Calculated properties

According to r2SCANh, BaCuS₃ (P2₁, monoclinic) has a unit-cell volume of 244.3 Å³ and a number of formula units Z of 2.